Calculated properties

rhombohedral Ga3AlP4 in R3m, #160 / PBE0 / volume of the unit cell (hexagonal axes): 489.3 Å³ / number of formula units Z: 3
orthorhombic MnMo5 in Cmmm, #65 / r2SCAN+rVV10 (remark: not the ground state) / unit cell volume (Z = 2): 182.1 Å³
monoclinic RbPb2IO6 in P2_1/c, #14 / DFT (r2SCAN) / cell volume: 335.8 Å³ / number of formula units Z: 2
trigonal Mg2SSe in P3m1, #156 / revPBE+D3(BJ) / cell volume V: 94.31 Å³ / number of formula units Z: 1
InAlP2 in Pmc21 / DFT (LDA) / conventional cell volume (8 atoms): 180.0 Å³
Cd3ZnTe3Se in Amm2 / PET-OMAD-S+D3(BJ) (machine-learned potential) / unit cell volume (16 atoms): 479.2 Å³
rhombohedral LuAl3O6 in R3, #146 / DFT-PBEsol / volume of the conventional unit cell (hexagonal axes, Z = 3): 286.1 Å³
tetragonal CaIn2Zn3 in P4/mmm, #123 / DFT (r2SCAN) / unit cell volume (Z = 1): 128.3 Å³ / volume per atom: 21.38 Å³
Ca2Zn5Si in Cmcm / DFT (r2SCAN) / unit cell volume: 605.4 Å³ / number of formula units Z: 4
trigonal Mo3N3H in P321, #150 / DFT (r2SCAN) / conventional cell volume: 404.9 Å³ / number of formula units Z: 6
rhombohedral V6AgSe8 in R-3, #148 / DFT-PBEsol / unit-cell volume (hexagonal axes, Z = 3): 824.8 Å³
rhombohedral TaNbC2 in R-3m, #166 / DFT-PBE / unit-cell volume (hexagonal axes): 135.0 Å³ / number of formula units Z: 3 / volume per atom: 11.25 Å³
rhombohedral BaPd2Sn in R-3m, #166 / MACE-MPA-0 (machine-learned potential) / volume of the unit cell (hexagonal axes, Z = 3): 321.8 Å³
BaCdF4 in R-3m / DFT (r2SCAN) / unit cell volume (hexagonal axes, Z = 3): 296.4 Å³
monoclinic Cs2Hf4Ta2N9 in C2/m, #12 / r2SCAN+rVV10 / cell volume: 525.0 Å³ / number of formula units Z: 2 / volume per atom: 15.44 Å³
rhombohedral Ge2SeS in R3m, #160 / r2SCAN+rVV10 / unit cell volume (hexagonal axes, 12 atoms): 269.4 Å³ / volume per atom: 22.45 Å³